Q: What does r²SCAN give for hexagonal Ba₃Y₂UO₉ (P6₃/mmc)?
A: The calculated density is 6.29 g/cc, the energy relative to competing phases is 59 meV atom⁻¹ and the cohesion energy is 6.45 eV atom⁻¹.

Task: estimate the GGA-PBE result for orthorhombic Nb₂SiTe₄ (Pbam).
Answer: calculated density 5.46 g/cc, energy relative to competing phases -31 meV atom⁻¹ and cohesion energy 4.53 eV atom⁻¹

Q: What does GGA-PBE give for monoclinic Na₃CoH₆ (P2₁/c)?
A: The calculated density is 2.21 g/cc, the energy relative to competing phases is -99 meV atom⁻¹ and the cohesion energy is 2.40 eV atom⁻¹.

Task: estimate the r²SCAN result for tetragonal Ta₂WH₂ (I4/mmm).
Answer: calculated density 15.82 g/cc, energy relative to competing phases 25 meV atom⁻¹ and density of states at the Fermi energy 0.19 per eV per atom

Q: What does r²SCAN give for hexagonal YNi₃Sn₂ (P6̄2m)?
A: The calculated density is 8.06 g/cc, the cohesion energy is 4.54 eV atom⁻¹ and the density of states at the Fermi energy is 0.61 per eV per atom.

Q: What does r2SCAN+U+rVV10 give for monoclinic Rb₃Mn₂F₉ (C2)?
A: The calculated density is 4.24 g/cc and the energy relative to competing phases is 33 meV atom⁻¹.

Task: estimate the r²SCAN result for tetragonal TbCo₂B₂ (I4/mmm).
Answer: calculated density 8.41 g/cc, energy relative to competing phases -46 meV atom⁻¹ and density of states at the Fermi energy 0.28 per eV per atom

Task: estimate the rev-vdW-DF2 result for monoclinic sodium bisulfide (NaHS) (P2₁/m).
Answer: calculated density 1.83 g/cc and energy relative to competing phases -82 meV atom⁻¹
As measured, NaHS (R-3m) has a density of 1.79 g/cm³ (given as specific gravity).

Q: What does r²SCAN give for tetragonal Pt₅SnSi (P4/mmm)?
A: The calculated density is 16.54 g/cc, the energy relative to competing phases is 125 meV atom⁻¹, the cohesion energy is 5.64 eV atom⁻¹ and the density of states at the Fermi energy is 0.15 per eV per atom.

Task: estimate the r²SCAN result for orthorhombic CaRh₂B₂ (Fddd).
Answer: calculated density 6.19 g/cc, energy relative to competing phases -39 meV atom⁻¹ and density of states at the Fermi energy 0.16 per eV per atom

Q: What does optB86b-vdW give for Mg2InAsI4 (P3m1)?
A: The calculated density is 4.77 g/cc.

Task: estimate the r2SCAN+rVV10 result for monoclinic LiBeSnF₇ (P2₁/c).
Answer: calculated density 2.78 g/cc, energy relative to competing phases 62 meV atom⁻¹ and cohesion energy 4.55 eV atom⁻¹

Task: estimate the r²SCAN result for tetragonal Li₄NdPt₄ (I4/m).
Answer: calculated density 11.28 g/cc and density of states at the Fermi energy 0.234 per eV per atom

Q: What does r2SCAN+rVV10 give for Rb2USe4 (I4/mmm)?
A: The calculated density is 4.90 g/cc, the energy relative to competing phases is 63 meV atom⁻¹ and the cohesion energy is 3.95 eV atom⁻¹.

Task: estimate the HSE result for orthorhombic Ta₂Pt₂GaAl (Pmmn).
Answer: calculated density 14.93 g/cc and energy relative to competing phases 115 meV atom⁻¹

Task: estimate the r²SCAN result for monoclinic CsAlTe₂ (C2/c).
Answer: calculated density 4.09 g/cc, energy relative to competing phases -98 meV atom⁻¹ and cohesion energy 3.22 eV atom⁻¹

Q: What does r²SCAN give for tetragonal Cs₂SnO₂F₂ (I4/mmm)?
A: The calculated density is 5.74 g/cc, the energy relative to competing phases is 109 meV atom⁻¹ and the cohesion energy is 4.05 eV atom⁻¹.

Task: estimate the GGA-PBE result for B2 MgAu (Pm-3m).
Answer: calculated density 10.17 g/cc, energy relative to competing phases -70 meV atom⁻¹, cohesion energy 2.88 eV atom⁻¹ and density of states at the Fermi energy 0.28 per eV per atom

Q: What does r2SCAN+rVV10 give for NbReO6 (R3)?
A: The calculated density is 5.99 g/cc, the energy relative to competing phases is 15 meV atom⁻¹ and the cohesion energy is 6.18 eV atom⁻¹.

Q: What does r2SCAN+rVV10 give for SnSb2Te4 (R-3m)?
A: The calculated density is 6.37 g/cc, the energy relative to competing phases is 1 meV atom⁻¹ and the cohesion energy is 2.90 eV atom⁻¹.
In the lab, SnSb2Te4 (R-3m) shows a density of 6.493 g/cm³ (trigonal, calculated from lattice parameters).

Q: What does r2SCAN+rVV10 give for orthorhombic germanium monotelluride (GeTe) (Pnma)?
A: The calculated density is 5.86 g/cc and the cohesion energy is 3.29 eV atom⁻¹.
Experiment gives GeTe (R3m) a density of 6.14 g/cm³ and a cohesive energy of 589 kJ/mol (heats of formation).

Q: What does r²SCAN give for layered LiRhO₂ (R3̄m)?
A: The calculated density is 6.27 g/cc and the cohesion energy is 4.60 eV atom⁻¹.

Q: What does GGA-PBEsol give for zinc-blende boron phosphide (F4̄3m) ((001)-plane biaxial strain: +1.5%)?
A: The calculated density is 2.937 g/cc, the average nearest-neighbor distance is 1.973 Å, the minimum first-shell coordination distance d_min of P is 1.973 Å, the longest P bond length in the first coordination shell is 1.973 Å and the out-of-plane strain ε_⊥ for the (001) orientation is -0.702 %.
As measured, unstrained BP (cubic, F-43m) has a density of 2.97 g/cm³ (theoretical density).

Q: What does PBE+U give for rhombohedral LiFeF₆ (R3̄)?
A: The calculated density is 2.87 g/cc.

Q: What does r²SCAN give for orthorhombic NaScP₂S₆ (Fdd2)?
A: The calculated density is 2.11 g/cc, the energy relative to competing phases is -48 meV atom⁻¹ and the cohesion energy is 3.98 eV atom⁻¹.

Task: estimate the r²SCAN result for orthorhombic Ta₂V₃Ga (Amm2).
Answer: calculated density 10.74 g/cc, cohesion energy 5.68 eV atom⁻¹ and density of states at the Fermi energy 0.559 per eV per atom

Task: estimate the r²SCAN result for cubic CeAu₄Bi (F4̄3m).
Answer: calculated density 14.36 g/cc, energy relative to competing phases 46 meV atom⁻¹, cohesion energy 3.78 eV atom⁻¹ and density of states at the Fermi energy 0.18 per eV per atom

Task: estimate the GGA-PBE result for Th3In5 (Cmcm).
Answer: calculated density 9.42 g/cc, energy relative to competing phases -35 meV atom⁻¹, cohesion energy 4.16 eV atom⁻¹ and density of states at the Fermi energy 0.56 per eV per atom

Q: What does r2SCAN+rVV10 give for monoclinic palladium diselenide (PdSe₂) (C2/c)?
A: The calculated density is 7.16 g/cc, the energy relative to competing phases is -47 meV atom⁻¹, the cohesion energy is 3.61 eV atom⁻¹ and the density of states at the Fermi energy is 0.04 per eV per atom.
Experiment gives PdSe2 (distorted pyrite-type orthorhombic, Pbca) a density of 6.77 g/cm³.

Q: What does r²SCAN give for trigonal La₂IrPt (P3̄m1)?
A: The calculated density is 10.67 g/cc, the energy relative to competing phases is -8 meV atom⁻¹, the cohesion energy is 6.21 eV atom⁻¹ and the density of states at the Fermi energy is 0.63 per eV per atom.

Task: estimate the GGA-PBEsol result for SrBe2Si2 (I4/mmm).
Answer: calculated density 3.40 g/cc and density of states at the Fermi energy 0.21 per eV per atom

Q: What does GGA-PBE give for monoclinic ErMoB₃ (P2₁/m)?
A: The calculated density is 8.44 g/cc, the energy relative to competing phases is 66 meV atom⁻¹ and the density of states at the Fermi energy is 0.34 per eV per atom.